hexagonal YMO in P6$_3$cm was studied in SCAN, where its cell volume (Z = 6) equals 368.4 Å³.

orthorhombic ordered HgTe$_{0.25}$S$_{0.75}$ in Pmn2$_1$ was studied in r²SCAN+rVV10, where its cell volume (16 atoms) equals 442.7 Å³.

Within PBE+U, orthorhombic Gd$_2$Ho$_2$B$_2$C$_3$ in Pbam is found to have a cell volume of 308.2 Å³, a number of atoms in the cell of 18 and a volume per atom of 17.12 Å³.

triclinic CrGe$_7$As$_8$Te$_{20}$ in P1 was studied in r²SCAN+rVV10, where its cell volume equals 988.6 Å³ and its number of atoms in the cell equals 36.

cubic Nd$_3$Te$_4$ in I$\bar{4}$3d was studied in r2SCAN meta-GGA, where its cell volume equals 875.0 Å³, its number of atoms in the cell equals 28 and its volume per atom equals 31.25 Å³.

monoclinic hexachlorobenzene in P2$_1$/c was studied in DFT-LDA, where its cell volume (Z = 2) equals 397.6 Å³.

Within r²SCAN+rVV10, orthorhombic HoB in Cmcm is found to have a cell volume (8 atoms) of 141.5 Å³ and a volume per atom of 17.69 Å³.

trigonal Al$_2$VTi$_3$N$_2$ in P3m1 was studied in r2SCAN meta-GGA, where its cell volume (Z = 1) equals 101.8 Å³.